Calculated properties

r²SCAN gives CdP2O6 (Pbca) a cadmium 4d occupation number per atom of 10, a cadmium 4d band centre (filled states only, valence band top at zero) of -5.45 eV, a phosphorus 3p occupation number per atom of 1.1, a phosphorus 3p band centre (filled states only, valence band top at zero) of -5.57 eV, an oxygen 2p occupation number per atom of 5.1 and an oxygen 2p band centre (filled states only, valence band top at zero) of -2.80 eV.

r²SCAN predicts that chalcopyrite CaGeN$_{2}$ has a cell volume per atom of 13.1 A^3/atom.

r²SCAN predicts that monoclinic In$_{5}$Zr (Cm, monoclinic) (remark: elastically unstable) has a C$_{11}$ of 93.7 GPa, a C$_{12}$ of 40.1 GPa, a C$_{13}$ of 45.3 GPa, a C$_{22}$ of 100 GPa, a C$_{23}$ of 42.8 GPa and a C$_{33}$ of 111 GPa.

HSE06 + SOC gives orthorhombic BiCa$_{2}$IrO$_{8}$ (Cmmm, orthorhombic) (remark: The electrons are so heavy that they may hop rather than move in bands, which the calculation assumes) an intrinsic σ/τ at 600 K of 0.00010 ×10¹⁸ per Ω m s and an intrinsic σ/τ at 900 K of 0.0087 ×10¹⁸ per Ω m s.

r²SCAN gives CrCo2ZnN (P4/mmm) an on-site magnetic moment m_Cr of 1.85 Bohr magnetons, an on-site magnetic moment m_Co of 0.97 Bohr magnetons, an on-site magnetic moment m_Zn of -0.06 Bohr magnetons and an on-site magnetic moment m_N of -0.10 Bohr magnetons.

r²SCAN+SOC predicts that tetragonal Mg$_{2}$PdSi$_{2}$ (P4/mbm, tetragonal) has a cell volume per atom of 16.7 A^3/atom.

r²SCAN gives tetragonal BCCoHf (P4/nmm, tetragonal) a hafnium 5d occupation number per atom of 2.7, a cobalt 3d occupation number per atom of 7.8, an occupied Co 3d band center relative to the Fermi level of -2.01 eV, a boron 2p occupation number per atom of 2.6, an occupied B 2p band center relative to the Fermi level of -4.76 eV and a carbon 2p occupation number per atom of 3.4.

r²SCAN+rVV10 predicts that triclinic C$_{48}$H$_{20}$Cl$_{4}$ (P-1, triclinic) has a calculated energy band gap of 2.20 eV.

r²SCAN predicts that Pd8AgAs2 (Cm) has a formation energy from the elements of -0.25 eV per atom.

r²SCAN+U gives Ca2CuRh3O8 (Cm) an E$_{hull}$ of 69 meV/atom and a theoretical density of 5.44 g cm⁻³.

r²SCAN predicts that tetragonal InPdPt$_{2}$ (P4/mmm, tetragonal) has an electric field gradient V$_{zz}$ at Pd of -4.26 ×10²¹ V/m², an asymmetry parameter of the electric field gradient at Pd of 0.00, a size of the Pd NMR quadrupolar coupling C$_{Q}$ of 68.0 MHz, a highest-frequency Pd NQR line of 20.4 MHz, an electric field gradient V$_{zz}$ at In of -1.47 ×10²¹ V/m² and an asymmetry parameter of the electric field gradient at In of 0.00.

r²SCAN+rVV10 predicts that Tl2Ac2Ti3O10 (I4/mmm) has an E$_{hull}$ of 0.0 meV/atom, an atomisation energy per atom of 6.42 eV per atom, a theoretical density of 8.16 g cm⁻³ and a DFT+SOC formation energy of -3.125 eV per atom.

r²SCAN gives trigonal Cr$_{2}$O$_{8}$PrRb (P-3m1, trigonal) (remark: 4f levels left out) an E$_{hull}$ of 12 meV/atom and a theoretical density of 3.24 g cm⁻³.

r²SCAN predicts that cubic AlCuRhZr (F-43m, cubic) has an average QTAIM atomic volume of Zr of 12.9 Å³, an average QTAIM atomic volume of Rh of 23.5 Å³, an average QTAIM atomic volume of Cu of 15.6 Å³ and an average QTAIM atomic volume of Al of 9.6 Å³.

r²SCAN predicts that orthorhombic LaMg$_{2}$Pt (Cmcm, orthorhombic) has a C$_{11}$ of 91.6 GPa, a C$_{12}$ of 50.5 GPa, a C$_{13}$ of 57.9 GPa, a C$_{22}$ of 114 GPa, a C$_{23}$ of 35.6 GPa and a C$_{33}$ of 86.5 GPa.

r²SCAN predicts that BaVTeO6 (P-31c) (at 600 K) has a cubic-to-harmonic force ratio in percent at classical thermal displacements of 20, a four-phonon scattering as a percentage of all scattering of heat-carrying phonons of 11 and a tunnelling contribution as a percentage of thermal conductivity of 23.

r²SCAN predicts that rhombohedral ordered ScGa$_{0.25}$Al$_{0.75}$ (R-3m, rhombohedral) has a plasma frequency of 3.52 eV, an RMS Fermi velocity of 4.96 ×10⁵ m/s, a λ × ρ$_{0}$ of 21.5 ×10⁻¹⁶ Ω m², a plasma frequency along the direction where it is lowest of 3.49 eV, a maximum plasma energy ħω_p of 3.53 eV and a resistivity × MFP along the best axis of 21.4 ×10⁻¹⁶ Ω m².

r²SCAN+rVV10 gives tetragonal ordered Mg$_{0.5}$Zn$_{0.5}$Te (P-4m2, tetragonal) a r2SCAN Boltzmann-transport lattice thermal conductivity κ$_{l}$ along the best-conducting direction at 300 K of 12.40 W/m·K.

HSE06 predicts that PmSm4N5 (I4) (remark: 4f levels left out) has a calculated energy band gap of 0.66 eV.

r²SCAN gives tetragonal HfRh$_{4}$VZn$_{2}$ (P4/mmm, tetragonal) an average QTAIM atomic volume of Hf of 12.0 Å³, an average QTAIM atomic volume of V of 9.4 Å³, an average QTAIM atomic volume of Rh of 17.5 Å³ and an average QTAIM atomic volume of Zn of 11.3 Å³.

r²SCAN+rVV10 gives NaAg2TaS4 (I-42m) an E$_{hull}$ of 25 meV/atom, an atomisation energy per atom of 4.30 eV per atom, a theoretical density of 4.71 g cm⁻³ and a DFT+SOC formation energy of -0.785 eV per atom.

r²SCAN predicts that Y3CuGeSe7 (P63) (at 300 K) has a single-grain lattice thermal conductivity κ$_{l}$ (a axis, 100 nm grain) of 1.0 W/m·K, a grain-interior phonon thermal conductivity parallel to b at 100 nm grain size of 1.0 W/m·K and a κ$_{L}$ along c in a single 100 nm grain of 1.1 W/m·K.

HSE06 predicts that a random alloy of Zn0.625Mg0.375GeO3 (R-3) has a calculated fundamental gap including spin–orbit effects of 4.85 eV, a calculated smallest direct gap of 5.10 eV and a calculated E$_{g}$ bowing factor of 0.59 eV.

r²SCAN gives tetragonal O$_{3}$SrTc a formation energy from the elements of -2.43 eV per atom.

r²SCAN predicts that rhombohedral AlGe$_{3}$Ru$_{4}$ (R3, rhombohedral) has an average energy of a set of vacancies of 1.18 eV.

r²SCAN gives rhombohedral BaCeO$_{3}$(10-14) (R-3c, rhombohedral) a surface energy γ of 0.85 J/m2.

r²SCAN+rVV10 gives orthorhombic Ba$_{3}$Na$_{4}$P$_{4}$ (Immm, orthorhombic) a mean atoms-in-molecules (AIM) charge on Na of 0.77 e, a mean atoms-in-molecules (AIM) charge on Ba of 1.27 e and a mean atoms-in-molecules (AIM) charge on P of -1.73 e.

PBEsol gives tetragonal Hf$_{4}$RhZr (P4/mmm, tetragonal) (+1% uniaxial strain along [001], other dimensions held) a D(E) averaged from about 0.2 eV below to about 0.2 eV above E$_{F}$ of 1.019 states/eV per atom, a strain energy of 0.648 meV/atom and a uniaxial stress σ (positive in tension) of 1.389 GPa.

r²SCAN+U predicts that trigonal Cl$_{6}$PuTlY (P-31c, trigonal) has a plutonium 6d occupation number per atom of 0.9, a plutonium 6d band centre (filled states only, valence band top at zero) of -5.94 eV, a plutonium 5f occupation number per atom of 6.0, a plutonium 5f band centre (filled states only, valence band top at zero) of -0.37 eV, a chlorine 3p occupation number per atom of 5.4 and a chlorine 3p band centre (filled states only, valence band top at zero) of -5.66 eV.

PBEsol predicts that hexagonal AlBiRu$_{3}$Y (P-6m2, hexagonal) has a net magnetization of 0.07 μB/atom.

r²SCAN gives monoclinic AlCa$_{2}$O$_{6}$Pt (P2$_{1}$/c, monoclinic) a size of the Al NMR quadrupolar coupling C$_{Q}$ of 0.933 MHz and a highest-frequency Al NQR line of 0.271 MHz.

HSE06 predicts that PbSiO4 (C2221) (remark: doubtful: it includes the strain energy of another functional's geometry) has a formation energy from the elements of -1.69 eV per atom.